CaGaHSi (No. 156) by GGA-PBE → cell volume 70.17 Å³, number of formula units Z 1, volume per atom 17.54 Å³
HfTeSe4 (C2/m) by DFT-LDA → cell volume 298.2 Å³, number of formula units Z 2
berndtite (S2Sn) (No. 164) by PBE+D3(BJ) → cell volume 67.70 Å³, number of formula units Z 1, volume per atom 22.57 Å³
TiRe2S4Se2 (P3m1) by r2SCAN+D3(BJ) → cell volume (Z = 1) 180.0 Å³
Hg2STe (P3m1) by PBE+D3(BJ) → cell volume (4 atoms) 122.6 Å³
AsMg9N3Sb2 (No. 65) by r2SCAN+rVV10 → cell volume 473.4 Å³, number of atoms in the cell 30
LaMgPd (No. 189) by r²SCAN → cell volume (9 atoms) 216.4 Å³
BaGePd (No. 198) by r²SCAN → cell volume 315.4 Å³, number of formula units Z 4
MoN2Ta3 (No. 156) by HISS+SOC → cell volume 77.11 Å³, number of formula units Z 1, volume per atom 12.85 Å³
Cl2LiRb (No. 129) by r²SCAN → cell volume 208.1 Å³, number of atoms in the cell 8
Cl6Fr2GaTl (No. 225) by GGA-PBEsol → cell volume (Z = 4) 1234 Å³
MoSi2 (No. 63) by PET-OMat-S (machine-learned potential) → cell volume 165.1 Å³, number of formula units Z 4, volume per atom 13.76 Å³
Ge2SiSn (No. 44) by r²SCAN → cell volume 398.1 Å³, number of formula units Z 4
NbS2 (No. 166) by HSE06+D3(BJ) → cell volume (hexagonal axes, Z = 3) 165.5 Å³, volume per atom 18.39 Å³
Cd4Mn2Se3Te3 (No. 6) by PET-OMat-S+D3(BJ) (machine-learned potential) → cell volume 361.2 Å³, number of atoms in the cell 12, volume per atom 30.10 Å³
GeMoO6Zn (No. 102) by HSE → cell volume 186.7 Å³, number of formula units Z 2, volume per atom 10.37 Å³
Mo3N4V (No. 187) by PET-OMAD-S (machine-learned potential) → cell volume (Z = 1) 76.04 Å³
Ni2ZrSb (Pnma) by r²SCAN → cell volume (Z = 4) 260.6 Å³
Ge3Mg4N8Si (No. 1) by r²SCAN → cell volume 183.1 Å³, number of formula units Z 1, volume per atom 11.44 Å³
K2AuNbO4 (P-6m2) by GGA-PBE → cell volume (8 atoms) 142.7 Å³, volume per atom 17.84 Å³
Nb2Re2S3Se5 (P3m1) by PBE+D3(BJ) → cell volume 232.1 Å³, number of atoms in the cell 12
P2Pd15 (No. 148) by r2SCAN+rVV10 → cell volume (hexagonal axes, 51 atoms) 751.7 Å³, volume per atom 14.74 Å³
MgLaYAl (P4/nmm) by vdW-DF2 → cell volume 228.2 Å³, number of formula units Z 2
Be4CoLi (No. 216) by r²SCAN → cell volume (24 atoms) 214.8 Å³, volume per atom 8.950 Å³